Computed values

r²SCAN+rVV10 gives TaNbO₂N₂ [P-1] a unit cell volume (12 atoms) of 127.6 Å³.
r2SCAN meta-GGA predicts that WCo₇ [P-6m2] has a unit cell volume of 88.64 Å³ and a number of atoms in the cell of 8.
SevenNet-l3i5 (machine-learned potential) gives MgZrPt2 [Cmcm] a unit cell volume (Z = 4) of 293.8 Å³.
PET-MAD-S 1.6 (machine-learned potential) gives Sc₃TiN₄ [Pm-3m] a unit cell volume of 86.33 Å³, a number of atoms in the cell of 8 and a volume per atom of 10.79 Å³.